Compound; Space group; Theory; Remark; Result
Ba2Cl2F4O2U; C2/m; DFT (r2SCAN); -; net moment 0.00 μB/formula unit
yttrium platinum germanide YPt3Ge; P4mm; DFT (r2SCAN); -; total spin moment per formula unit 0.00 μB
tin niobium sulfide SnNbS2; P-6m2; DFT-PBEsol; -; magnetic moment per formula unit 0.00 μB
lead copper oxide PbCuO2; Imma; DFT (r2SCAN); -; net moment 0.00 μB/formula unit
BrIPd; I4_1; r2SCAN+rVV10; -; magnetic moment per formula unit 0.00 μB
C6Mn2N6Pt3; R-3; DFT-PBEsol; -; total spin moment 0.00 μB per formula unit
Cr-Mn-Pd compound CrMn2Pd; P4/mmm; DFT (r2SCAN); -; magnetic moment 4.07 μB/formula unit
radium calcium tungsten oxide RaCa7W8O32; C2; r2SCANh; -; magnetic moment 0.00 μB/formula unit
MgSeO3; R-3; rev-vdW-DF2; -; net moment 0.00 μB/formula unit
Cs2O6S3; C2/c; r2SCAN+rVV10; -; magnetic moment 0.00 μB per formula unit
Ru-Co-Ag compound Ru2Co3Ag; P4/mmm; DFT-PBEsol; "doubtful; another spin order may be lower"; total magnetic moment per formula unit 0.57 μB
BrFe2Sb; R-3m; DFT (r2SCAN); another spin order may be lower; magnetic moment per formula unit 5.89 μB
Mg2Cd2SeS3; Pmc21; r2SCAN+rVV10; -; magnetic moment 0.00 μB per formula unit
silver aluminum titanium oxide AgAlTi2O6; P31m; DFT (r2SCAN); -; total magnetic moment 0.00 μB/formula unit
indium manganese vanadium fluoride InMnVF6; P312; rMGGAC; another spin order may be lower; total magnetic moment 7.00 μB per formula unit
sodium copper cobalt chloride NaCuCo2Cl6; C2/c; r2SCAN+U+rVV10; -; total spin moment per formula unit 0.00 μB
CrO7P2Zn; P-1; hybrid DFT (HSE06); the magnetic order is undecided; total spin moment per formula unit 4.00 μB
strontium gold gallium selenide SrAuGaSe3; C2/m; DFT (r2SCAN); -; net magnetic moment 0.00 μB/formula unit
LaHfTi2Ta3N10; Amm2; DFT (r2SCAN); -; total magnetic moment per formula unit 0.00 Bohr magnetons
F2NeOV; P4mm; DFT (r2SCAN); -; net moment per formula unit 0.00 μB
dysprosium rhenium boride DyReB4; Pbam; DFT (r2SCAN); 4f moments left out; magnetic moment per formula unit 0.00 μB
WCo4Al3; I4/mmm; r2SCAN+rVV10; another spin order may be lower; total magnetic moment 3.06 μB/formula unit
lead tantalum selenide PbTaSe2; P-6m2; DFT (LDA); -; magnetic moment 0.00 μB/formula unit
Fe2Ga2LiO8Rh; P4_32_12; r2SCAN+U; -; net magnetic moment 0.00 μB/formula unit
manganese nickel telluride MnNiTe4; P2/m; hybrid DFT (HSE06); -; magnetic moment 3.58 μB per formula unit
rock-salt TiC; Fm-3m; DFT (r2SCAN); -; magnetic moment 0.00 μB/formula unit
Ti6MnGe; P-4m2; DFT (r2SCAN); -; total spin moment per formula unit 0.43 μB
rubidium lithium chloride RbLiCl2; Cmcm; r2SCAN+rVV10; -; total magnetic moment 0.00 μB per formula unit
silver manganese aluminum telluride Ag2MnAlTe4; I-4; r2SCAN+rVV10; -; total magnetic moment per formula unit 4.0 Bohr magnetons
Ba7Mg2Mn3V2O20; R-3m; r2SCAN+U; -; total spin moment 0.00 μB/formula unit
Al2MgS2Te2; P-3m1; DFT (r2SCAN); -; total magnetic moment per formula unit 0.00 Bohr magnetons
Mn-Pd-In compound Mn4Pd5In; Pmmm; DFT (r2SCAN); -; total spin moment 0.00 μB per formula unit